With r2SCAN, we obtain for monoclinic Na2W4O13 in C2/m (remark: has imaginary modes) an electronic permittivity of 4.40, a refractive index of 2.10, a birefringence of 0.564, a reflectance below the gap of 0.126, an electronic polarisability of 33.1 Å³ per formula unit and a highest polar longitudinal frequency of 984 cm-1. Calculations on orthorhombic CaCe3Se2S2 in Cmmm (superlattice with a 1 + 1 repeat) with TM yield a magnetic moment of 0.4 μB per atom. With r2SCAN+rVV10, we obtain for cubic La3GaN in Pm-3m a states at the Fermi level of 0.44 per eV per atom. With r2SCAN, we obtain for monoclinic La2Pt4B in P21/m (remark: elastically unstable) an elastic constant (C46) of 7.6 GPa. Calculations on orthorhombic VRuRhIr in Pmmm with r2SCAN yield a field gradient Vzz (V) of -0.57 ×10²¹ V/m², a field gradient's asymmetry (V) of 0.15, a quadrupole coupling size (V) of 0.716 MHz, a highest NQR line (V) of 0.153 MHz and a field gradient's asymmetry (Ru) of 0.98. With r2SCAN, we obtain for TlZnScF6 in Imma a volume of 17 Å³ per atom. Calculations on orthorhombic KAgSe in Cmcm with r2SCAN yield a lowest optical phonon at the zone centre (negative if imaginary) of 42.48 cm⁻¹. Calculations on AlBN2 in P-4m2 (at 2.5 GPa) with PET-OMat-S (machine-learned potential) yield a volume of 8 Å³ per atom. Calculations on melt-quenched amorphous Al0.66Si0.34O1.67 with r2SCAN+rVV10 (remark: a learned potential made the glass) yield a density of 2.886 g/cm³, a Young's modulus of 125.773 GPa, a mean coordination of the cations of 4.321, a mean bond length of 1.749 Å and a formation energy of -3.093 eV/atom. With r2SCAN+rVV10 with HSE06 band edges, we obtain for Pm-3m BaZrO3(100) on F-43m InP(100), fit 2 a valence offset (film less substrate) of -1.82 eV and a conduction offset (film less substrate) of 1.48 eV. Calculations on holes in Be4TeO7 in F-43m with r2SCAN + SOC yield a highest power factor over relaxation time (300 K) of 27 ×10¹⁰ W/(m K² s), a highest power factor over relaxation time (600 K) of 43 ×10¹⁰ W/(m K² s) and a highest power factor over relaxation time (900 K) of 47 ×10¹⁰ W/(m K² s). With the study of a defect (r2SCAN, against HSE06's band edges), we obtain for a Si dopant on a Ge site in monoclinic Cu2GeO3 in Cc a defect's formation energy in mid-gap, under the growth that favours it of 0.01 eV and a defect's formation energy in mid-gap on its cheapest site, under the growth that favours it of 0.01 eV. With PBEsol+DMFT, we obtain for a neutral O vacancy (site 7 of 8) in CaLa3Fe4O12 in Pm (40-atom cell) a largest lasting moment of a d shell in the paramagnet of 4.618 μB and a largest instantaneous moment of a d shell of 4.652 μB. With r2SCAN, we obtain for orthorhombic Pd2Cu3Zn3 in Pmmm a states at the Fermi level per eV per atom of its element (Pd 4d) of 0.23, a states at the Fermi level per eV per atom of its element (Cu 3d) of 0.10 and a states at the Fermi level per eV per atom of its element (Zn 3d) of 0.008. With r2SCAN + SOC, we obtain for holes in AgCN4H4 in P-1 a Seebeck coefficient at 900 K (doping 1e+18 per cm³) of 724 μV/K, a Seebeck coefficient at 900 K (doping 1e+19 per cm³) of 526 μV/K, a Seebeck coefficient at 900 K (doping 1e+20 per cm³) of 328 μV/K and a Seebeck coefficient at 900 K (doping 1e+21 per cm³) of 140 μV/K. Calculations on rhombohedral Cs3PdS2 in R-3c with r2SCAN+rVV10 yield an effective density of valence states at 300 K of 3.8e+20 per cm³, a distance to the next valence band of its spin of 0.00 eV and a distance to the valence top of the other spin of 0.21 eV. With PET-MAD-S 1.6 (machine-learned potential), we obtain for NbZrTa2Ge2 in I4mm a lowest optical phonon at the zone centre (negative if imaginary) of 98.36 cm⁻¹. With r2SCAN, we obtain for tetragonal LaIrCuGe2 in I-4m2 an elastic constant (C11) of 188 GPa, an elastic constant (C12) of 66.0 GPa, an elastic constant (C13) of 94.4 GPa, an elastic constant (C33) of 158 GPa, an elastic constant (C44) of 54.9 GPa and an elastic constant (C66) of 18.9 GPa. Calculations on a Nb dopant on a Ti site in melt-quenched amorphous Sr–Ti–O (20 at.% Sr, 20 at.% Ti and 60 at.% O) (site-averaged) with HSE06 (remark: this method failed its lab check; a learned potential made the glass; only 2 of 6 sites gave a value) yield an effective correlation energy U (charge 0) of 0.31 eV. Calculations on rhombohedral TlBi2InO6 in R3 with r2SCAN yield an energy above hull of 35 meV/atom, a cohesive energy of 3.87 eV/atom, a density of 9.20 g/cm³ and a formation energy with spin-orbit coupling of -1.164 eV/atom. With r2SCAN+rVV10 with HSE06 band edges, we obtain for O on As's site in Ba2MgAs2 in Cmc21 (site 4a at 0 0.17 0.71) an emission width at 300 K (hole capture at charge 0) of 0.31 eV. Calculations on a neutral Zr antisite on the Pd site (site 5 of 5) in tetragonal ZrPd14Au in P4/mmm (32-site supercell) with r2SCAN yield a mean outward shift of the defect site's first shell of neighbours of 0.008 Å and a largest shift of a host atom of 0.209 Å. With r2SCAN+rVV10, we obtain for trigonal Nb2CSeS in P3m1 (remark: metallic, and in good metals electrons carry most of the heat) a bulk over shear modulus of 1.53, a longitudinal sound speed of 4.73 km/s, a transverse sound speed of 2.79 km/s, a mean sound speed of 3.09 km/s, a Debye temperature of 360 K and a minimum lattice thermal conductivity of 0.88 W/(m K). With r2SCAN+rVV10 shifted to the HSE06 gap, we obtain for NaU2O2Br6 in Immm a refractive index at long wavelengths of 2.23, an electronic permittivity of 4.99, a refractive index at 589 nm of 1.74, a birefringence at long wavelengths of 0.844 and a birefringence at 589 nm of 0.918.